| Formula | Space group | Theory | Result |
|---|---|---|---|
| TiTaHf2O8 | Pmm2, no. 25 | SevenNet-l3i5 (machine-learned potential) | cell volume V 132.0 Å³; number of formula units Z 1 |
| In2AuIr11Sc2 | I4/mmm, no. 139 | PET-OMat-S (machine-learned potential) | cell volume V (32 atoms) 505.2 Å³; volume per atom 15.79 Å³ |
| TaTiSi2 | Pmc21, no. 26 | PBEsol | cell volume V (Z = 2) 117.8 Å³ |
| antiperovskite ZnCNi3 | - | PBEsol | cell volume V (5 atoms) 51.58 Å³ |
| TiSnO4 | I41md | HSE12s | cell volume V (Z = 4) 263.7 Å³ |
| orthoferrite SmFeO3 | - | HSE06 | cell volume V 232.2 Å³; number of formula units Z 4 |
| ordered Ge0.5Si2.5N4 | F-43m, no. 216 | WC | cell volume V 484.8 Å³; number of atoms in the cell 56 |
| VYb2GdO6 | C2/m, no. 12 | r2SCAN+U | cell volume V (20 atoms) 255.6 Å³ |
| Ni3UO6 | C2/m | r2SCAN+rVV10 | cell volume V (Z = 2) 222.8 Å³ |
| CoV | Pm-3m, no. 221 | PBEsol | cell volume V (2 atoms) 23.32 Å³; volume per atom 11.66 Å³ |
| Al7NAs6 | R3, no. 146 | PBEsol | cell volume V (hexagonal axes) 856.9 Å³; number of formula units Z 3; volume per atom 20.40 Å³ |
| RuW | Cmmm, no. 65 | MACE-MPA-0 (machine-learned potential) | cell volume V (Z = 4) 120.7 Å³ |
| Ge4Te3I2 | Cm, no. 8 | r2SCAN+D4 | cell volume V 561.6 Å³; number of formula units Z 2 |
| VTi2WSe8 | Cmm2, no. 35 | LDA | cell volume V (Z = 2) 497.4 Å³; volume per atom 20.73 Å³ |
| LiFeO2 | I41/amd | CHGNet 0.3.0 (machine-learned potential) | cell volume V (16 atoms) 149.7 Å³; volume per atom 9.355 Å³ |
| MoLi3O3F3 | R3, no. 146 | r2SCAN+SOC | cell volume V (hexagonal axes, Z = 3) 305.1 Å³ |
| sodium cuprate(III) | C2/m, no. 12 | r2SCAN+rVV10 | cell volume V 88.40 Å³; number of formula units Z 2 |
| arsenic triiodide | R-3, no. 148 | r2SCAN+D3(BJ) | cell volume V (hexagonal axes) 918.8 Å³; number of formula units Z 6 |
| MgSnS2 | P4/nmm | SOGGA | cell volume V (Z = 4) 333.2 Å³ |
| Cu5Ag | Cmmm, no. 65 | PET-OMAD-S (machine-learned potential) | cell volume V (12 atoms) 147.0 Å³; volume per atom 12.25 Å³ |
| HoNiPb | F-43m | r2SCAN | cell volume V 266.0 Å³; number of formula units Z 4; volume per atom 22.17 Å³ |
| magnesium telluride | R3m, no. 160 | PBE0-1/3 | cell volume V (hexagonal axes, Z = 9) 603.5 Å³; volume per atom 33.53 Å³ |
| ordered CdS0.4Se0.6 | C2/m, no. 12 | PBEsol | cell volume V 426.8 Å³; number of atoms in the cell 20 |
| ordered Mg0.5Hg0.5S | P3m1, no. 156 | SevenNet-0 (machine-learned potential) | cell volume V 300.9 Å³; number of atoms in the cell 12; volume per atom 25.07 Å³ |